Calculated properties

Formula; Space group; System; Functional; Remark; Result
monoclinic Ca2ZrTiO6; C2/m; on the lattice of Sr2ZrTiO6; r²SCAN+D3(BJ)-ATM; -; "lowest Γ-point phonon frequency excluding acoustic modes (imaginary reported as negative) -52.19 cm-1; one-third of the trace of the high-frequency dielectric tensor 4.879; directionally averaged long-wavelength refractive index 2.209"
CoPd3Ni4; I4/mmm; -; EAM (force field); -; "polycrystalline shear modulus in the Voigt-Reuss-Hill approximation 52.05 GPa; Hill-averaged Young's modulus 140.4 GPa; elastic stiffness constant C11 192.2 GPa; elastic stiffness constant C12 133.4 GPa; elastic stiffness constant C13 136.7 GPa; elastic stiffness constant C33 190.5 GPa"
vanadium(IV) oxide(M); -; O 1s photoelectron line; DFT-HSE06; -; EB measured from E_VBM 527.14 eV
monoclinic ZrTe3(001) deposited on SnSe(010) [Cmcm]; -; -; r²SCAN+rVV10; this method failed a lab check: work of separation; work of interfacial separation 0.386 J/m²
Zr6GaSi; P-6m2; -; DFT-r2SCAN; -; "theoretical density 6.607 g cm⁻³; average nearest-neighbor distance 2.976 angstrom; length of lattice vector a 6.118 angstrom; cell length c 5.002 angstrom; avg. NN distance at the Si site (12 neighbors) 3.042 angstrom"
Ga6P2As3Sb; P3m1; -; DFT-r2SCAN; -; "lowest Γ-point phonon frequency excluding acoustic modes (imaginary reported as negative) 37.53 cm-1; average κL at 300 K 23.66 W/(m·K); 300 K lattice thermal conductivity (LTC) transverse to the c axis 27.96 W/(m·K); directionally averaged lattice thermal conductivity at 300 K without isotope scattering 24.20 W/(m·K)"
monoclinic SrLa2CoO6; P21/c; -; r²SCAN+U; the magnetic order is undecided; "site magnetic moment (max.) 1.07 Bohr magnetons; μ0M 0.08 T; energy gain of the FM state over the most stable alternative spin configuration 0.0 meV per magnetic atom"
monoclinic Fe3Ni2; C2/m; -; optB86b-vdW; -; calculated VBM–CBM gap 0.0 eV
TmNi2SbO6; R3; -; r²SCAN+U shifted to the HSE06 gap; 4f levels left out; "absorption threshold for vertical transitions at α = 1 μm⁻¹ 4.73 eV; calculated offset of the absorption onset above the band gap 0.50 eV; absorption threshold for vertical transitions at α = 10 μm⁻¹ 5.02 eV; direct contribution to the absorption coefficient at 589 nm 0.00 per μm; ideal solar conversion efficiency of a 0.5 micron thick PV cell without phonon-assisted absorption 0.0 %"
Ni2Zn2Ge; P-3m1; -; HSEsol; -; V/N 13 Å3/atom
Ti3CoPt; P21/m; -; DFT-r2SCAN; -; "Ti–Co nearest-neighbor distance 2.42 angstrom; Ti–Pt nearest-neighbor distance 2.63 angstrom"
orthorhombic Sr3La2As4; Cmc21; -; DFT-r2SCAN; -; total magnetic moment per atom 0.0 μB per atom
C20H18O8; P-1; -; r²SCAN + spin-orbit coupling; -; r²SCAN bandgap including SOC 0.81 eV
orthorhombic RuSb; Pnma; (010) face, 3.8 Å film; DFT-r2SCAN; -; electronic DOS in a window of about ±0.4 eV centered on the Fermi energy 1.103 states/eV per atom
Sr2CrTaO6; Fm-3m; -; r²SCAN + spin-orbit coupling; -; "anisotropy constant K -0.029 MJ/m³; MAE -0.023 meV per magnetic atom"
orthorhombic Nb3B4(001)/tetragonal CsAuCl3(001); -; -; r²SCAN+rVV10 with HSE06 band edges; this method failed a lab check: a barrier's change between two metals on one substrate; "n-type SBH -0.184 eV; p-type SBH 1.02 eV"
rhombohedral LaNi2Zn; R-3m; -; DFT-r2SCAN; -; "elastic stiffness C11 157 GPa; elastic stiffness C12 62.6 GPa; elastic stiffness C13 52.7 GPa; elastic stiffness C33 134 GPa; elastic stiffness C44 20.9 GPa; elastic stiffness C14 -1.1 GPa"
orthorhombic Ru3Ir; Pmm2; -; DFT-r2SCAN; -; "nearest-neighbour spacing d(Ru–Ru) 2.65 angstrom; Ru–Ir nearest-neighbor distance 2.66 angstrom"
monoclinic Ca2CeZrAs4; P2/m; -; DFT-r2SCAN; -; me* 0.35 mₑ
monoclinic Y2Te4O11; C2/c; -; DFT-r2SCAN; -; ΔEf -2.0 eV/atom
orthorhombic SrNiIn4; Cmcm; (112) face; DFT-r2SCAN; -; adsorption energy of intact NH3 (r²SCAN) -0.79 eV
Bi2Se2S; Pnma; Pb on Bi's site, site 4c at 0.01 0.25 0.17, in the growth that favours it most; r²SCAN+rVV10 with HSE06 band edges; -; E_form (EF at midgap) 0.18 eV
orthorhombic Ti2NbN3; Immm; -; DFT-r2SCAN; -; "unscreened free-electron (Drude) plasma energy 7.44 eV; unscreened plasma energy (minimum over polarisation directions) 6.10 eV; lowest volume plasmon energy Ep 3.20 eV; photon-energy span of the clear window above the plasmon 0.00 eV; Q_LSP (−ε′/ε″) at 633 nm 3.3; solar-weighted absorptance of an optically thick sample 18 %"
orthorhombic LiNO2; Imm2; -; MACE-MPA-0 (machine-learned potential); -; V/N 11 Å3/atom
tetragonal Sr2Ni4GeAs3; P-4m2; -; DFT-r2SCAN; -; "Sr 4d partial density of states at the Fermi level per eV per Sr atom 0.35; Ni 3d partial density of states at the Fermi level per eV per Ni atom 0.75; Ge 4s partial density of states at the Fermi level per eV per Ge atom 0.092; Ge 4p partial density of states at the Fermi level per eV per Ge atom 0.31; As 4s partial density of states at the Fermi level per eV per As atom 0.040; As 4p partial density of states at the Fermi level per eV per As atom 0.43"
half-Heusler FeTiTe; -; at 600 K; DFT-r2SCAN; -; "median mean free path of heat-carrying phonons 29 nm; median velocity of the phonons responsible for heat conduction 3.0 km s⁻¹; median lifetime of heat-carrying phonons 7.3 ps"
Na3Bi2NpTe6; C2/m; -; r²SCAN+rVV10; -; magnitude of the spin contribution to the neptunium magnetic moment in the presence of SOC 3.70 Bohr magnetons
Cu8Zn2Ge; C2/m; -; DFT-r2SCAN; -; V/N 12 Å3/atom
Co55P18Ga17B10 metallic glass; -; -; DFT-r2SCAN; a learned potential made the glass; "density (d) 7.578 g cm⁻³; ⟨CN⟩ 11.145; bond length (mean) 2.461 angstrom; per-atom formation energy -0.146 eV/atom"
cubic BaLa2O4; Fd-3m; p-type conduction; r²SCAN + spin-orbit coupling; -; "S at carrier concentration 1e+18 cm⁻³ and T = 300 K 682 uV/K; S at carrier concentration 1e+19 cm⁻³ and T = 300 K 484 uV/K; S at carrier concentration 1e+20 cm⁻³ and T = 300 K 296 uV/K; S at carrier concentration 1e+21 cm⁻³ and T = 300 K 138 uV/K"
stannite-type Ag2ZnGeSe4; -; -; DFT-PBEsol; -; lowest Γ-point phonon frequency excluding acoustic modes (imaginary reported as negative) 35.29 cm-1
orthorhombic Sc11Mg9Co4; Cmmm; -; DFT-r2SCAN; -; V/N 21 Å3/atom